Calculated properties

Compound & Symmetry & Theory & Independent-particle birefringence Δn in the long-wavelength limit & n(0) (IPA) \\
\hline
Ag2In2Te3S & C2 & r2SCAN+rVV10 with independent particles and HSE06's gap, at long wavelengths & 0.025 & 2.90 \\